compound	symmetry	case	theory	result
rock-salt scandium monophosphide	Fm-3m	(100)-oriented surface	the study of adsorption in HSE06+D4 (starting from r2SCAN's structures)	adsorption energy of H by HSE06+D4 0.66 eV; adsorption energy of CO by HSE06+D4 -0.67 eV; adsorption energy of H less that of CO by HSE06+D4 1.32 eV
Mg4LaIr2	P42/mnm	-	PET-MAD-S 1.6 (machine-learned potential)	volume 20 Å³/atom
Cs2SeBr4	I4/mmm	-	r2SCAN+rVV10	mean on site force constant (Cs) 28 N/m; mean on site force constant (Se) 84 N/m; mean on site force constant (Br) 46 N/m
In2SnSi3O11	P1	-	HSE06+D3(BJ)	formation energy -2.2 eV/atom
tungsten digermanide (WGe2)	I4/mmm	-	HSE06 with spin–orbit coupling	undoped conductivity over relaxation time (300 K) 140 ×10¹⁸ per Ω m s; undoped conductivity over relaxation time (600 K) 150 ×10¹⁸ per Ω m s; undoped conductivity over relaxation time (900 K) 160 ×10¹⁸ per Ω m s
ordered Rb0.5Na0.5AlSi	P4mm	-	r2SCAN meta-GGA	interband ε2 (3 eV) 23; interband ε2 (5 eV) 7.6
VRh	Cmmm	-	r2SCAN meta-GGA	bulk modulus 250 GPa
La2AgGa2	C2/m	-	r2SCAN meta-GGA	unscreened plasma energy of free electrons 2.27 eV; least unscreened plasma energy over polarisations 1.88 eV; lowest plasmon 12.16 eV; plasmonic quality −ε1/ε2 at 633 nm 0.05; sunlight absorbed by an opaque piece 44 %; daylight through a 10 nm film 26 %